Formula	Symmetry	Case	Functional	Remark	Result
rhombohedral NaHF₂(01-12)/tetragonal SnO₂(100) heterointerface	-	-	r²SCAN+rVV10 with HSE06 band edges	-	VBO (NaHF₂ relative to SnO₂) -3.83 eV; CBO (NaHF₂ relative to SnO₂) 2.73 eV
amorphous Fe₅₇B₂₀Hf₁₃Zr₁₀ alloy	-	-	r²SCAN	a learned potential made the glass	mass density 8.61 g/cm^3
Sr2NF	R-3m	-	LDA	-	lowest zone-center optical phonon frequency (negative if imaginary) 112.0 1/cm; ⟨ε∞⟩ 4.896; n_avg (long-wavelength limit, mean over directions) 2.213
Sc2MgPd2Zn2	C2/m	-	r²SCAN	-	real part of the relative permittivity at 633 nm -6.1; imaginary part of the relative permittivity at 633 nm 14
monoclinic cesium yttrium iron sulfide CsYFeS₃	P2₁/m, monoclinic	-	r²SCAN+rVV10	-	electric field gradient (EFG) Vzz at iron nuclei -4.22 ×10²¹ V/m²; Fe-site field-gradient asymmetry parameter 0.92
tetragonal niobium titanium silicide NbTiSi	I4/mmm, tetragonal	-	HSE03	-	V/N 15.6 A^3/atom
triclinic ordered Mg₀.₂₅Zn₀.₇₅GeAs₂	P1, triclinic	-	HISS	-	V/N 22.8 A^3/atom
alluaudite-type NaFe₃(PO₄)₃	-	-	HSE06	-	calculated energy gap 1.23 eV
BaPt2Sn2	P21/m	-	r²SCAN	-	energy width ΔE of the hyperbolic window 0.00 eV; mean ε2 over 800–2500 nm (interband only, no Drude term) 39
Sc3CrN	Pm-3m	-	MS2	not the ground state	DOS near EF (about ±0.2 eV) 0.634 states/eV per atom; spin polarization ratio near the Fermi energy -19.07 %; maximum atom-resolved spin moment 3.935 μ_B
orthorhombic barium carbide Ba₃C	Cmme, orthorhombic	-	optB88-vdW	-	DOS near EF (about ±0.2 eV) 1.352 states/eV per atom
monoclinic Tb₃ONSe₂	C2/m, monoclinic	at 600 K	r²SCAN	-	frequency ω at which the normalized cumulative κL reaches 50% 50 1/cm; frequency ω at which the normalized cumulative κL reaches 90% 159 1/cm
amorphous 29.3In₂O₃-57.1SnO₂-13.6Ga₂O₃ (mol%)	-	-	r²SCAN+rVV10	a learned potential made the glass; this method failed its lab check; its conductivities tend to be low	thermal conductivity at 100 K from Allen-Feldman theory 0.435 W/(m·K); thermal conductivity at 150 K from Allen-Feldman theory 0.577 W/(m·K); thermal conductivity at 200 K from Allen-Feldman theory 0.675 W/(m·K); thermal conductivity at 250 K from Allen-Feldman theory 0.744 W/(m·K); thermal conductivity at 400 K from Allen-Feldman theory 0.850 W/(m·K); thermal conductivity at 500 K from Allen-Feldman theory 0.882 W/(m·K)
orthorhombic intermetallic AgGa₃Al₄	Imm2, orthorhombic	-	r²SCAN	-	ε″ (interband, 3 eV) 7.5; ε″ (interband, 5 eV) 1.8
tetragonal lanthanum indium sulfide La₅InS₈	I-4, tetragonal	at 600 K	r²SCAN	-	size of cubic forces relative to harmonic forces in per cent for classical thermal motion 23; 100 × τ_4ph⁻¹/τ_total⁻¹ for heat-carrying modes 16; coherences' conductivity κC as a percentage of total lattice thermal conductivity 44
rhombohedral ordered KI₀.₅Cl₀.₅	R-3m, rhombohedral	-	r²SCAN+rVV10	-	average Bader volume of K 22.2 Å³; average Bader volume of I 58.6 Å³; average Bader volume of Cl 41.4 Å³
Y2Co14Ga3	R3m	-	r²SCAN	-	n(Y 4d) per atom summed over filled states 2.3; yttrium 4d band centre (filled states only, Fermi level at zero) -2.71 eV; n(Co 3d) per atom summed over filled states 7.8; cobalt 3d band centre (filled states only, Fermi level at zero) -2.80 eV; n(Ga 4s) per atom summed over filled states 1.3; gallium 4s band centre (filled states only, Fermi level at zero) -7.50 eV
TbPS	Pnma	-	r²SCAN shifted to the HSE06 gap	-	refractive index at 589 nm for light polarized along a 3.71; refractive index along the b axis at 589 nm 3.86; refractive index at 589 nm for light polarized along c 3.19
tetragonal Si₂BAs	I-42d, tetragonal	-	r²SCAN	-	single-axis rms displacement u_rms (Si, 0 K) 0.045 Å; single-axis rms displacement u_rms (B, 0 K) 0.055 Å; single-axis rms displacement u_rms (As, 0 K) 0.036 Å
HfGe on an AlN(10-10) substrate	-	-	r²SCAN	-	interface energy per unit area 2.04 J/m2
CaTiN2	Pmmn	-	r²SCAN + SOC	The undoped crystal's own electrons and holes change the coefficient by 10 μV/K or more up to 10¹⁸ per cm³ at 900 K, and the second set's often at heavier doping and lower temperature too. Those values hang on the gap, and on giving electrons and holes the same relaxation time. r2SCAN usually makes a gap too narrow. HSE06 gives these bands a gap of 1.84 eV	intrinsic thermopower at 600 K -282 μV/K; intrinsic thermopower at 900 K -172 μV/K
Zr2Fe5SnB2	P4/mbm	-	r²SCAN	-	shear modulus 64 GPa; Young's modulus 168 GPa
tetragonal yttrium iron germanide YFe₂Ge₂	I4/mmm, tetragonal	-	r²SCAN	-	n(Y 4d) per atom summed over filled states 2.2; yttrium 4d band centre (filled states only, Fermi level at zero) -2.75 eV; n(Fe 3d) per atom summed over filled states 6.7; iron 3d band centre (filled states only, Fermi level at zero) -2.76 eV; n(Ge 4s) per atom summed over filled states 1.4; germanium 4s band centre (filled states only, Fermi level at zero) -9.42 eV
trigonal BaRuTeO₆	P312, trigonal	-	r²SCAN	without LO-TO splitting	maximum zone-center phonon frequency (no LO-TO splitting) 670 1/cm